Within HSE, SmBi3S6 [P21/m] (remark: 4f levels left out) is found to have a calculated energy gap of 1.83 eV.